* Ca2BiIrO8 [#65]: HSE06 with spin–orbit coupling (remark: The electrons are so heavy that they may hop rather than move in bands, which the calculation assumes) undoped Seebeck coefficient (600 K) 734 μV/K, undoped Seebeck coefficient (900 K) 571 μV/K
* MnO(SO4) [#2]: HSE06 sizes of the largest moments within atomic spheres (Mn) 3.01 μB, sizes of the largest moments within atomic spheres (O) 0.27 μB
* LiCo2O4 [P2/m], at 300 K: r²SCAN+U lattice thermal conductivity (a) 22 W/(m K), lattice thermal conductivity (b) 27 W/(m K), lattice thermal conductivity (c) 4.4 W/(m K)
* MgAcGeBr [#166]: HSE06+D3(BJ) lowest optical phonon at the zone centre (negative if imaginary) 37.91 cm⁻¹